Computed values

## YFe2CmO6 [Pmc21]
r2SCAN+U shifted to the HSE06 gap results
long-wavelength refractive index: 2.23
high-frequency dielectric constant ε∞: 4.98
n(589 nm): 2.32
long-wavelength birefringence: 0.039
refractive-index anisotropy at 589 nm: 0.046
Abbe number (νd): 19

## La2Ni4Ga5 [Fmmm]
r2SCAN results
ε1 at 633 nm: 1.1
imaginary relative permittivity (2nk) at 633 nm: 18

## cesium manganese molybdenum chloride CsMnMoCl6 [P312]
HSE06 results
computed band gap: 3.65 eV

## vanadium gallium silicide V6GaSi [Pm-3]
r2SCAN + SOC results
orbital moment of V for a-axis magnetisation: -0.005 μB

## Sc3HfGeSi7 [Pmm2]
r2SCAN results
principal EFG component Vzz at the Hf site: 3.03 ×10²¹ V/m²
(Vxx − Vyy)/Vzz at the Hf site: 0.73
Hf quadrupolar coupling constant CQ (absolute value): 247 MHz
maximum hafnium nuclear quadrupole resonance (NQR) frequency: 49.9 MHz
principal EFG component Vzz at the Ge site: 9.16 ×10²¹ V/m²
(Vxx − Vyy)/Vzz at the Ge site: 0.71

## Eu2AgAuAs2 [P-6m2], +2% uniaxial strain along [1-100]
PBEsol results
atomic volume: 22.5 A^3/atom

## strontium lanthanum gallium oxide Sr2LaGaO5 [Fmmm]
r2SCAN + SOC results
spin splitting of the valence band: 0.00 meV
k-linear spin-splitting coefficient of the valence band: 0.00 eV Å
conduction-electron spin splitting: 0.00 meV
spin-splitting coefficient αCB: 0.00 eV Å

## Co4Ir intermetallic [I4/m]
r2SCAN results
compression modulus: 218 GPa

## Hf2FeIr3 intermetallic [Cmmm], +1.5% axial strain in the [001] direction
HSE06 results
magnetic moment: 0.48 Bohr magnetons per atom

## C6H6ClNO2 [P21/m]
r2SCAN+rVV10 results
average Bader volume per C atom: 9.6 Å3
average Bader volume per H atom: 4.5 Å3
average Bader volume per O atom: 17.7 Å3
average Bader volume per N atom: 12.7 Å3
average Bader volume per Cl atom: 33.8 Å3

## cesium palladium fluoride CsPdF6 [R-3m]
r2SCAN results
local magnetic moment on Pd: 0.37 μB
local magnetic moment on F: 0.09 μB

## Y3Ni8Ag intermetallic [Cm]
r2SCAN results
lattice parameter a: 8.592 angstrom
lattice constant b: 4.961 angstrom
cell parameter along the c axis: 8.634 angstrom

## D019 SnTi3, Mn replacing Sn, with 16.7% manganese
r2SCAN results
remark: doubtful: the cells may be in different spin or electronic states, so their differences needn't come from the stated change
lattice parameter a: 5.865 angstrom
cell parameter along the c axis: 4.789 angstrom
⟨dNN⟩ (dopant site, 12-fold coordination): 2.883 angstrom
per-atom volume change ΔV/V0: 0.032 %

## cubic LaP (100) on a hexagonal CdSe (10-10) substrate
r2SCAN+rVV10 with HSE06 band edges results
band offset VBM(film) − VBM(substrate): 0.92 eV
band offset CBM(film) − CBM(substrate): -0.47 eV

## MgGe2O5 (001) [P-1], terminated by half a layer of Ge over O, from the bulk band edges
HSE06 results
conduction band minimum below the vacuum level: 3.74 eV

## rubidium manganese tribromide (RbMnBr3) [P63/mmc]
r2SCAN+U+rVV10 results
Mn quadrupolar coupling constant CQ (absolute value): 2.21 MHz
maximum manganese nuclear quadrupole resonance (NQR) frequency: 0.662 MHz
principal EFG component Vzz at the Br site: -11.3 ×10²¹ V/m²
(Vxx − Vyy)/Vzz at the Br site: 0.55
Br quadrupolar coupling constant CQ (absolute value): 84.3 MHz
maximum bromine nuclear quadrupole resonance (NQR) frequency: 44.3 MHz

## Bi2SSe2 [C2/m]
GW (G0W0@r2SCAN) results
computed band gap: 1.49 eV

## ScNb0.5Ta0.5O4 [P2/c], configurationally random alloy
HSE06 results
Eg to the CB edge at the BZ-boundary k-point (0.5, 0, 0): 5.63 eV
energy of the lowest conduction band near the k-point (0.49, 0.31, 0.03) above the valence-band top: 5.64 eV

## PtGe2O6 [P-31m], temperature: 300
r2SCAN results
lattice contribution to the thermal conductivity at room temperature, maximized over direction (Boltzmann equation, r2SCAN functional): 51.31 W/m·K
average LTC at room temperature excluding isotope scattering, from r2SCAN Boltzmann transport calculations: 51.35 W/m·K
Γ_4ph/Γ_total of heat-carrying phonons at room temperature (r2SCAN, BTE): 1.6 %
r2SCAN BTE mean free path Λ50 at 50% thermal conductivity accumulation at room temperature: 145.8 nm
lattice thermal conductivity along the a axis at room temperature from the Boltzmann transport equation with r2SCAN: 48.84 W/m·K
κL along b at room temperature (r2SCAN, phonon BTE): 48.84 W/m·K

## Hf3Ru2Fe [P4/mmm], at 12 GPa
PBEsol results
DOS within ~0.2 eV of EF: 0.308 states/eV per atom
spin polarisation in the vicinity of the Fermi level: 21.25 %
highest spin magnetic moment among all atomic sites: 0.289 μB

## LiSr4TaNb2O12 [I4/mmm]
mBEEF results
atomic volume: 13.1 A^3/atom

## Sr2La3CoFe4O15 [R3m]
r2SCAN+U results
atomic volume: 11.6 A^3/atom

## AgBaSeF [P4/nmm], La replacing Ba, in the growth limit that most favours this defect
r2SCAN with HSE06 band edges results
remark: further charges may be stable
E_form at the VBM (q = +1): -0.77 eV

## BiMg2O6P [Pnma], at 300 kelvin
r2SCAN results
lattice thermal conductivity: 3.8 W/m·K
isotope-pure lattice thermal conductivity (LTC): 3.8 W/m·K
polycrystalline lattice thermal conductivity (100 nm grain size): 2.9 W/m·K
lattice thermal diffusivity (D_lat): 1.6 mm²/s
CV per unit volume: 2.38 MJ/(m³ K)
heat-capacity-weighted anharmonic linewidth-to-frequency ratio in percent: 2.6

## CuAg7 [P4/mmm]
r2SCAN results
nearest-neighbour bond length d(Cu–Ag): 2.69 angstrom
shortest Ag–Ag bond length: 2.88 angstrom

## aluminum orthovanadate (AlVO4) [Cmcm], valence-band holes
r2SCAN + SOC results
maximum power factor per unit relaxation time (PF/τ) at room temperature: 8.0 ×10¹⁰ W/(m K² s)
maximum power factor per unit relaxation time (PF/τ) at 600 K: 21 ×10¹⁰ W/(m K² s)
maximum power factor per unit relaxation time (PF/τ) at 900 K: 31 ×10¹⁰ W/(m K² s)

## gold gallium sulfide AuGaS2 [R-3m], Br replacing S, with 7.14% bromine
HSE06 results
computed largest eigenvalue gap in the neighborhood of the Fermi level: 1.566 eV
computed energy gap between occupied and unoccupied states: 0.000 eV

## P6/mmm NbAu2(11-20) on P-43m Cu3TaSe4(100)
r2SCAN+rVV10 results
shortest nearest-neighbour distance across the interface: 2.60 angstrom
interfacial dipole: 0.64 eV

## Ga2CaSiN4 (100) [I-42m], t_film = 12.3 Å
TASK results
conduction band minimum below the vacuum level: 3.77 eV

## La4RuZn2 [C2/m]
r2SCAN results
average Bader volume per La atom: 27.3 Å3
average Bader volume per Ru atom: 29.0 Å3
average Bader volume per Zn atom: 28.7 Å3

## hafnium aluminum boride Hf3AlB8 [P6/mmm]
r2SCAN results
average interband ε₂ between 800 and 2500 nm: 30

## Tl2TeI2Br4 [I4/m]
r2SCAN+rVV10 results
per-atom electron population of the occupied I(5p) states: 5.1
barycentre of the filled part of the I 5p band referenced to the valence band edge Ev: -1.51 eV
per-atom electron population of the occupied Br(4p) states: 5.3
barycentre of the filled part of the Br 4p band referenced to the valence band edge Ev: -1.83 eV